Computed values

Crystal & Space group & Functional & Effective hole mass m$_h$ parallel to [101] [m_e] & Hole effective mass along the b axis [m_e] & Effective hole mass m$_h$ parallel to [10$\bar{1}$] [m_e] \\
\hline
SnPuBr6 & C2/m & r²SCAN+rVV10 & 1.5 & 6.0 & 6.9 \\